{"formula": "chalcopyrite-type NaPN₂", "xc": "r²SCAN", "constant-volume heat capacity at 50 K [J/(mol K)]": 6.0, "constant-volume heat capacity at 100 K [J/(mol K)]": 21.6, "constant-volume heat capacity at 200 K [J/(mol K)]": 46.8, "constant-volume heat capacity at 298 K [J/(mol K)]": 62.8, "constant-volume heat capacity at 600 K [J/(mol K)]": 85.6, "constant-volume heat capacity at 1000 K [J/(mol K)]": 94.0}
{"formula": "CuICl₂", "sg": "P1̄, no. 2", "xc": "r²SCAN+rVV10", "E_hull [meV atom⁻¹]": 34, "E_coh per atom [eV/atom]": 2.62, "D(EF) [per eV per atom]": 0.018, "bare Sommerfeld coefficient [mJ/(mol K²)]": 0.16, "density [g/cm^3]": 3.99, "formation enthalpy with spin-orbit coupling [eV/atom]": -0.572}
{"formula": "Ba₂Pt₄In₃Sb", "sg": "P4̄m2, no. 115", "xc": "r²SCAN", "E_hull [meV atom⁻¹]": 23, "E_coh per atom [eV/atom]": 4.48, "D(EF) [per eV per atom]": 0.37, "bare Sommerfeld coefficient [mJ/(mol K²)]": 8.6, "density [g/cm^3]": 10.33, "formation enthalpy with spin-orbit coupling [eV/atom]": -0.792}
{"formula": "Sr2CaSe3", "sg": "P-3m1", "xc": "r²SCAN", "S at 298.15 K [J/(mol K)]": 231.90}
{"formula": "RbNiCl₃", "sg": "P6₃/mmc, no. 194", "xc": "r²SCAN+U", "phonon contribution to the entropy (T = 50 K) [J/(mol K)]": 32.0, "phonon contribution to the entropy (T = 100 K) [J/(mol K)]": 78.5, "phonon contribution to the entropy (T = 200 K) [J/(mol K)]": 148.5, "phonon contribution to the entropy (T = 298 K) [J/(mol K)]": 195.0, "phonon contribution to the entropy (T = 600 K) [J/(mol K)]": 279.5, "phonon contribution to the entropy (T = 1000 K) [J/(mol K)]": 343.0}
{"formula": "Fe2AgAl3", "sg": "P4/mmm", "xc": "PBEsol+DMFT", "electronic specific-heat coefficient γ [mJ/(mol K²)]": 25.164}
{"formula": "K₇AuH₅", "sg": "Cmcm, no. 63", "xc": "r²SCAN+rVV10", "E_hull [meV atom⁻¹]": 56, "E_coh per atom [eV/atom]": 1.91, "D(EF) [per eV per atom]": 0.29, "bare Sommerfeld coefficient [mJ/(mol K²)]": 8.8, "density [g/cm^3]": 2.34, "formation enthalpy with spin-orbit coupling [eV/atom]": -0.221}
{"formula": "Pd3Te2Se2", "sg": "C2/m", "xc": "r²SCAN", "E_hull [meV atom⁻¹]": 84, "E_coh per atom [eV/atom]": 3.41, "D(EF) [per eV per atom]": 0.46, "bare Sommerfeld coefficient [mJ/(mol K²)]": 7.56, "density [g/cm^3]": 7.49, "formation enthalpy with spin-orbit coupling [eV/atom]": -0.276}
{"formula": "RhPtGa₃", "sg": "Immm, no. 71", "xc": "r²SCAN", "E_hull [meV atom⁻¹]": 88, "E_coh per atom [eV/atom]": 4.51, "D(EF) [per eV per atom]": 0.30, "bare Sommerfeld coefficient [mJ/(mol K²)]": 3.55, "density [g/cm^3]": 10.75, "formation enthalpy with spin-orbit coupling [eV/atom]": -0.570}
{"formula": "La₄Ir₃Cu", "sg": "Pmm2, no. 25", "xc": "r²SCAN", "E_hull [meV atom⁻¹]": 23, "E_coh per atom [eV/atom]": 5.77, "D(EF) [per eV per atom]": 0.58, "bare Sommerfeld coefficient [mJ/(mol K²)]": 11.04, "density [g/cm^3]": 10.25, "formation enthalpy with spin-orbit coupling [eV/atom]": -0.622}
{"formula": "full-Heusler LuNi₂Sn", "xc": "PBEsol+DMFT", "electronic specific-heat coefficient γ [mJ/(mol K²)]": 7.560}
{"formula": "HfGa2-type TiAl₂", "xc": "r²SCAN", "phonon contribution to the entropy (T = 50 K) [J/(mol K)]": 1.5, "phonon contribution to the entropy (T = 100 K) [J/(mol K)]": 11.4, "phonon contribution to the entropy (T = 200 K) [J/(mol K)]": 40.5, "phonon contribution to the entropy (T = 298 K) [J/(mol K)]": 64.8, "phonon contribution to the entropy (T = 600 K) [J/(mol K)]": 113.4, "phonon contribution to the entropy (T = 1000 K) [J/(mol K)]": 150.6}
{"formula": "CaFeNiSi₂(100) slab", "sg": "I4̄m2, no. 119", "case": "5.8 Å slab", "xc": "PBEsol+DMFT", "electronic specific-heat coefficient γ [mJ/(mol K²)]": 38.330}
{"formula": "Co₂FeSn₃", "sg": "Cmmm, no. 65", "xc": "PBEsol+DMFT", "remark": "not the ground state", "electronic specific-heat coefficient γ [mJ/(mol K²)]": 46.482}
{"formula": "CaRu2Ga3", "sg": "Cmcm", "case": "(110) surface, 6.0 Å film", "xc": "PBEsol+DMFT", "electronic specific-heat coefficient γ [mJ/(mol K²)]": 9.216}
{"formula": "Zr2Ti2GeSi", "sg": "P4mm", "case": "-1% biaxial strain in the (001) plane", "xc": "PBEsol+DMFT", "electronic specific-heat coefficient γ [mJ/(mol K²)]": 15.798}